| Crystal | Space group | System | Method | Remark | Result |
|---|---|---|---|---|---|
| Ni$_7$Sn$_3$ | C2/m | - | r²SCAN | - | unscreened free-carrier plasma energy ħω_p 3.78 eV; minimum unscreened plasma energy over polarizations 3.04 eV; lowest plasmon energy ħω_pl 16.15 eV; Q$_{LSP}$ (−ε′/ε″) at 633 nm 0.45; solar-weighted absorptance of an optically thick sample 39 %; visible transmittance T$_{vis}$ at a film thickness of 10 nm 32 % |
| La$_6$As$_2$Se$_3$S | C2/m | - | r2SCAN+rVV10 | - | EFG V$_{zz}$ (As) 0.82 ×10²¹ V/m²; quadrupole asymmetry parameter for arsenic 0.60; As quadrupolar coupling magnitude 6.20 MHz; highest nuclear quadrupole resonance frequency of arsenic 3.28 MHz; EFG V$_{zz}$ (S) -0.67 ×10²¹ V/m²; quadrupole asymmetry parameter for sulfur 0.32 |
| TaMnFeGe | F-43m | at 600 K | r²SCAN | - | lattice thermal conductivity (k$_L$) 10 W/(m·K); phonon thermal conductivity of the isotopically pure crystal 11 W/(m·K); κ$_L$ at 100 nm grain size 7.5 W/(m·K); lattice thermal diffusivity 3.2 mm²/s; isochoric volumetric heat capacity 3.19 MJ/(m³ K); heat-capacity-weighted anharmonic linewidth (% of frequency) 0.79 |
| Al$_2$Si$_4$Se$_{11}$ | P-1 | - | r2SCAN+D4 | doubtful: it includes the strain energy of another functional's geometry | heat of formation -0.50 eV per atom |
| LiBiTe$_2$ | R-3m | - | HSE | - | theoretical band gap E$_g$ 1.59 eV |
| InW$_3$Te$_3$ | P6$_3$/m | - | HSE | - | theoretical band gap E$_g$ 0.00 eV |
| K$_2$PaUS$_6$ | P4/mmm | - | r2SCAN+rVV10 | - | separation of the two highest valence bands in the VBM spin channel 0.00 eV |
| SrCl$_2$F$_2$ | C2/m | - | r²SCAN | - | effective hole mass parallel to b 1.5 m₀; hole mass 4° off the bc-plane normal 38 m₀ |
| Ta$_5$CdSe$_{12}$ | P3 | near configuration | HSE06+D3(BJ) | doubtful: it includes the strain energy of another functional's geometry | pair interaction energy (negative = attractive) -0.175 eV |
| Mg$_5$Rh$_6$P | Immm | - | r²SCAN | - | volume-normalised absorption cross-section of a small spherical particle in water over 400–700 nm 20 μm²/μm³; volume-normalised absorption cross-section of a small spherical particle in water over 700–1350 nm 6.2 μm²/μm³ |
| Pb5TeO8 | P21/c | - | r²SCAN | - | energy above the ground-state hull 0.0 meV/atom; cohesive energy E$_c$ 4.06 eV per atom; calculated density 8.78 g/cm3; ΔE$_f$ with SOC -1.168 eV per atom |
| B$_2$PAs | P-4m2 | external pressure of 16 GPa | r²SCAN | - | wavenumber of the lowest-lying optical phonon at the Brillouin zone centre (negative if imaginary) 258.7 1/cm; mean high-frequency relative permittivity 8.973; directionally averaged long-wavelength refractive index 2.995 |